Q: What does optB88-vdW give for ScSI (space group R-3m)?
A: The unit cell volume (hexagonal axes, Z = 6) is 497.5 Å³.